(N2S3)(AsF6)2 (P1, no. 1) by r2SCAN+D4 → volume of the conventional unit cell (Z = 1) 268.1 Å³
Ba2InSbO6 (Fm-3m, no. 225) by PBEsol → volume of the conventional unit cell (40 atoms) 565.3 Å³
TaMoSi2P2 (P4mm, no. 99) by r2SCAN → unit-cell volume (Z = 1) 87.94 Å³
ErCo2Ge2 (I4/mmm, no. 139) by MACE-MPA-0 (machine-learned potential) → unit cell volume 157.2 Å³, number of atoms in the cell 10